According to r2SCAN with HSE06 band edges, a Ca interstitial in two-layer pseudowollastonite (CaSiO3) (growth conditions giving the lowest defect formation energy) has a formation energy at the VBM for charge state +2 of -5.95 eV and a formation energy at the VBM for charge state 0 of 5.54 eV.